compound, space group, system, functional, result
CaMgPd₂, "P4/mmm, #123", -, r2SCAN meta-GGA, number of electrons in occupied 4d states per Pd atom 9.7; DOS-weighted average of E − EF over occupied Pd 4d states -2.97 eV
Nb2Co3Si, P63/mmc, -, r2SCAN meta-GGA, largest sphere-integrated spin magnetic moment 0.64 μ_B
CaAuZn, Pnma, -, r2SCAN meta-GGA, bulk modulus K 67 GPa
CeK₂SrTe₄, "P2/m, #10", -, HSE06 hybrid DFT, calculated band gap 1.15 eV
InGaB3P5, Cm, -, PBE0, calculated minimum direct energy gap 1.800 eV
YZnPO, R-3m, N on O's site, r2SCAN with HSE06 band edges, charge-state transition level (−1/0) referenced to the VBM 0.02 eV; charge-state transition level (−1/0) under the CBM 2.02 eV
Ba2BiCoO5, Ima2, -, r2SCAN+U, calculated band gap 2.00 eV
AlCl₆Y, "C2, #5", +1% (001) biaxial strain, vdW-DF-C09, calculated band gap 4.37 eV
La4RhSe2S, P2/m, -, r2SCAN+rVV10, ⟨q_Bader⟩(La) 1.55 e; ⟨q_Bader⟩(Rh) -1.86 e; ⟨q_Bader⟩(Se) -1.42 e; ⟨q_Bader⟩(S) -1.52 e
CaIn₂, "P6₃/mmc, #194", -, r2SCAN meta-GGA, unscreened Drude plasma energy 2.06 eV; minimum unscreened plasma energy over polarizations 1.53 eV; energy of the lowest plasmon mode 11.53 eV; solar absorptance αs (opaque) 41 %; fraction of daylight transmitted by a 10-nm-thick film 10 %; hyperbolic window width 0.00 eV
AgSrZn, "P4/nmm, #129", using the SrPtZn cell parameters, GGA-PBEsol, "electronic density of states near the Fermi level (within about 0.2 eV) 0.562 states/eV per atom; intraband plasma frequency ωp (isotropic average) 4.950 eV; basal-plane Drude plasma energy ħω_p 5.601 eV; ħω_p,c 3.281 eV; direction-averaged ρλ 13.96 10⁻¹⁶ Ω m²; in-plane ρλ product 11.28 10⁻¹⁶ Ω m²"
C₆H₇N₂NaO₆, "P-1, #2", -, r2SCAN+rVV10, bulk-to-shear modulus ratio 2.30; longitudinal sound velocity 4.63 km/s; transverse sound velocity 2.43 km/s; average acoustic velocity 2.72 km/s; Debye temperature 379 K; amorphous limit of the lattice thermal conductivity 1.2 W/m-K
MgLa2FeSe6, R-3, -, GGA-PBEsol, magnetization M 0.15 μB per atom
Se₄SnSr₃, "Pmm2, #25", -, r2SCAN and r2SCAN+rVV10, highest LO frequency of the IR-active modes 200 cm-1
CsLiHgS2, Cmme, at 300 K, r2SCAN+rVV10, frequency at 50% cumulative lattice thermal conductivity 35 cm-1; frequency at 90% cumulative lattice thermal conductivity 117 cm-1
Y4RhAl3, Pmm2, -, r2SCAN meta-GGA, average Bader volume per Y atom 18.3 Å3; average Bader volume per Rh atom 33.4 Å3; average Bader volume per Al atom 28.5 Å3